{"formula": "ZnSc6Se3S2", "sg": "C2/m", "xc": "r2SCAN", "plasma energy [eV]": 3.22, "root mean square (RMS) electron velocity on the Fermi surface [×10⁵ m/s]": 4.59, "ρ_0 × λ [×10⁻¹⁶ Ω m²]": 22.4, "lowest free-carrier plasma energy [eV]": 2.73, "highest plasma frequency ω_p in any direction [eV]": 3.45, "resistivity × MFP along the best axis [×10⁻¹⁶ Ω m²]": 19.6}
{"formula": "MgSc2HfO6 (magnesium scandium hafnium oxide)", "sg": "No. 148", "xc": "HSE06", "remark": "without LO-TO splitting", "highest Γ-point phonon frequency [cm^-1]": 666}
{"formula": "Sr2BiAuO6", "sg": "C2/m", "xc": "HSE06", "electronic dielectric constant": 4.55, "n": 2.13, "birefringence": 0.237, "below-gap reflectance": 0.131, "electronic polarizability α_e [Å³ per formula unit]": 19.6}
{"formula": "Ti3Ni12Ga intermetallic", "sg": "No. 187", "xc": "r2SCAN", "Fermi-level density of states [per eV per atom]": 0.52}
{"formula": "copper germanium telluride", "sg": "No. 43", "xc": "r2SCAN+rVV10", "occupied Te 5s band center relative to the Fermi level [eV]": -12.07, "Te 5p orbital occupancy per atom": 4.4, "occupied Te 5p band center relative to the Fermi level [eV]": -3.69}
{"formula": "R3m ZrCl2(0001) on Immm Sr2PdO3(001)", "xc": "r2SCAN+rVV10 with HSE06 band edges", "VBO (ZrCl2 − Sr2PdO3) [eV]": -0.280, "CBO (ZrCl2 − Sr2PdO3) [eV]": -0.942}
{"formula": "CuCr2Te4 (copper chromium telluride)", "sg": "No. 227", "xc": "r2SCAN+rVV10", "average vibrational frequency of the copper atoms [cm^-1]": 145, "average vibrational frequency of the chromium atoms [cm^-1]": 203, "average vibrational frequency of the tellurium atoms [cm^-1]": 115}
{"formula": "C2 Hf1 Si1", "sg": "No. 26", "case": "(010) facet, 18.6 Å thick", "xc": "HSE06", "mean nearest-neighbor separation [Å]": 1.942, "geometric slab thickness excluding atomic radii [Å]": 16.30, "separation of the closest pair of atoms [Å]": 1.850}